With GGA-PBEsol, we obtain for wurtzite zinc monosulfide a volume of the unit cell (4 atoms) of 76.83 Å³ and a volume per atom of 19.21 Å³.
With r2SCAN meta-GGA, we obtain for Nb3CB2 (Amm2) a unit-cell volume of 291.4 Å³, a number of atoms in the cell of 24 and a volume per atom of 12.14 Å³.
Calculations on CuTaO4 (Imma) with r2SCAN+U+rVV10 yield a unit cell volume (Z = 4) of 247.9 Å³.
Calculations on BaSrPt (P3m1) with r2SCAN+rVV10 yield a unit-cell volume of 124.2 Å³, a number of formula units Z of 1 and a volume per atom of 41.40 Å³.
Calculations on cadmium(II) telluride with PBEsol+D3(BJ) yield a volume of the unit cell (8 atoms) of 267.9 Å³.
With r2SCAN meta-GGA, we obtain for MnP-type PdSi (Pnma) a conventional cell volume (8 atoms) of 118.4 Å³.
With r2SCAN meta-GGA, we obtain for TiNiAs (Pnma) a cell volume of 163.6 Å³ and a number of atoms in the cell of 12.
Calculations on CsK2H2F (Immm) with SevenNet-0 (machine-learned potential) yield a unit-cell volume (12 atoms) of 308.6 Å³ and a volume per atom of 25.72 Å³.
Calculations on CaCoSi (P4/nmm) with r2SCAN meta-GGA yield a volume of the conventional unit cell (6 atoms) of 109.3 Å³ and a volume per atom of 18.22 Å³.
With PET-OMAD-S (machine-learned potential), we obtain for Y2VSbO8 (I-4m2) a volume of the conventional unit cell of 332.8 Å³, a number of formula units Z of 2 and a volume per atom of 13.87 Å³.
Calculations on Cs2FeVO5 (P21) with r2SCAN meta-GGA yield a volume of the conventional unit cell of 377.1 Å³ and a number of formula units Z of 2.
With rev-vdW-DF2, we obtain for SnZnS2 (P-6m2) a unit cell volume of 223.3 Å³ and a number of formula units Z of 2.
With GGA-PBEsol, we obtain for TaW2MoP4 (Pmm2) a volume of the unit cell (8 atoms) of 116.0 Å³ and a volume per atom of 14.50 Å³.
With DFT-LDA, we obtain for Zn3SeTe2 (I-4m2) a unit-cell volume of 310.8 Å³ and a number of atoms in the cell of 12.
Calculations on K2PtCl6-type rubidium hexachlorotitanate(IV) with PET-OMat-S (machine-learned potential) yield a unit cell volume of 1077 Å³ and a number of atoms in the cell of 36.
With r2SCAN meta-GGA, we obtain for ordered Ba0.25Sr0.25Ca0.5 (Cm) a cell volume of 412.9 Å³ and a number of atoms in the cell of 8.